According to r²SCAN, a (11-2)-oriented surface of V3SnSb2 (No. 11) has a work function of 4.5 eV.